Q: What does r2SCAN+rVV10 give for HfKH2Cl8 (P-1, No. 2)?
A: The energy above hull is 86 meV/atom, the cohesive energy is 3.36 eV/atom, the density is 2.62 g/cm³ and the formation energy with spin-orbit coupling is -1.465 eV/atom.

Q: What does r2SCAN+rVV10 give for SnNaP (P6_3mc, No. 186)?
A: The energy above hull is 0.0 meV/atom, the cohesive energy is 3.11 eV/atom, the density is 3.80 g/cm³ and the formation energy with spin-orbit coupling is -0.392 eV/atom.

Q: What does r²SCAN give for NaLiCa2F6 (R3)?
A: The energy above hull is 82 meV/atom, the cohesive energy is 4.90 eV/atom and the density is 2.80 g/cm³.

Task: estimate the r2SCAN+U+rVV10 result for HgVCl2 (P-3m1).
Answer: energy above hull 61 meV/atom, density 5.44 g/cm³ and formation energy with spin-orbit coupling -1.136 eV/atom

Q: What does r²SCAN give for Ca2V2O7(O2) (C2/c)?
A: The energy above hull is 33 meV/atom, the cohesive energy is 5.53 eV/atom and the density is 2.77 g/cm³.

Q: What does r²SCAN give for alluaudite-type NaCu4As3O12?
A: The energy above hull is 0.0 meV/atom, the cohesive energy is 4.17 eV/atom and the density is 4.77 g/cm³.

Task: estimate the r²SCAN result for Ga2Na2GeS6 (Fdd2, No. 43).
Answer: energy above hull 0.0 meV/atom, cohesive energy 3.64 eV/atom and density 2.86 g/cm³
As measured, it has a density of 2.918 g/cm³ (orthorhombic, from X-ray cell).

Q: What does r2SCAN+rVV10 give for C10H4F2I2N2 (C2/c, No. 15)?
A: The energy above hull is 340 meV/atom, the cohesive energy is 5.13 eV/atom, the density is 2.60 g/cm³ and the formation energy with spin-orbit coupling is -0.092 eV/atom.

Q: What does r²SCAN give for GaPOSe3 (P1, No. 1)?
A: The energy above hull is 96 meV/atom, the cohesive energy is 3.54 eV/atom and the density is 4.02 g/cm³.

Task: estimate the r²SCAN result for SrK6O4 (P6_3mc, No. 186).
Answer: energy above hull 30 meV/atom, cohesive energy 3.13 eV/atom and density 2.79 g/cm³

Q: What does r2SCAN+U+rVV10 give for CrAgTlCl6 (C2, No. 5)?
A: The energy above hull is 79 meV/atom, the density is 3.96 g/cm³ and the formation energy with spin-orbit coupling is -1.004 eV/atom.

Task: estimate the r2SCAN+rVV10 result for AuAgRb2Br6 (I4/mmm, No. 139).
Answer: energy above hull 0.0 meV/atom, cohesive energy 2.76 eV/atom, density 4.97 g/cm³ and formation energy with spin-orbit coupling -1.007 eV/atom